DFT-PBE gives Si5C2Ge3 in I-4m2, tetragonal a volume of the unit cell (20 atoms) of 331.2 Å³.

r²SCAN+rVV10 gives Ni5Pr in P6/mmm, hexagonal a cell volume V of 82.14 Å³ and a number of formula units Z of 1.

PBEsol+U predicts that tetragonal SrTiO3 in I4/mcm has a conventional cell volume (Z = 4) of 242.3 Å³.

DFT-r2SCAN gives MnAl in I41/amd a unit cell volume (Z = 4) of 111.4 Å³.

r²SCAN+rVV10 predicts that Cu2MnTe3 in P21/m has a cell volume (12 atoms) of 281.3 Å³.

r²SCAN+rVV10 predicts that Cs2SnAsH in P21/m has a unit cell volume of 341.4 Å³ and a number of formula units Z of 2.

DFT-r2SCAN predicts that Al5Zn4Mg6Na5S20 in I-4, tetragonal has a cell volume V (80 atoms) of 1762 Å³ and a volume per atom of 22.02 Å³.

DFT-HSE06 gives W2HfN in Cmmm, orthorhombic a volume of the conventional unit cell of 116.4 Å³ and a number of formula units Z of 2.

DFT-PBEsol gives BaSr3Au6 in Amm2 a volume of the conventional unit cell of 543.7 Å³ and a number of atoms in the cell of 20.

DFT-r2SCAN gives GaSrP in Pnma, orthorhombic a unit-cell volume (Z = 4) of 291.5 Å³ and a volume per atom of 24.29 Å³.

PET-MAD-S 1.6 (machine-learned potential) predicts that HfZrSi2O8 in I-4m2 has a volume of the conventional unit cell of 260.8 Å³, a number of formula units Z of 2 and a volume per atom of 10.87 Å³.

DFT-PBEsol predicts that TiTaN in P31m, trigonal has a volume of the unit cell (9 atoms) of 112.3 Å³.

DFT-PBE gives CuAgO2 in C2/m, monoclinic a unit cell volume (8 atoms) of 104.6 Å³.

PET-OMAD-S+D3(BJ) (machine-learned potential) gives GaInSe2 in R3m, rhombohedral a unit cell volume (hexagonal axes) of 299.6 Å³, a number of formula units Z of 3 and a volume per atom of 24.96 Å³.

DFT-r2SCAN gives La3Pd2Ge4 in C2/m a unit cell volume of 419.6 Å³ and a number of formula units Z of 2.

GFN1-xTB (tight binding) gives GaIn3N4 in C2/m, monoclinic a conventional cell volume (32 atoms) of 428.6 Å³.